Computed values

compound  space group  case  method  average surface formation energy [J/m²]  azimuthally averaged mean surface stress (tensile > 0) [N/m]
U4Tc7Si6  Im-3m  (111) surface plane, terminated by 3 Si over U4Tc6 and, on the other side, terminated by Tc over 3 Si  r2SCAN  2.01  1.3
FePd2  I4/mmm  (101) surface plane, terminated by Pd over Pd and, on the other side, terminated by Fe over Pd  r2SCAN  1.87  1.6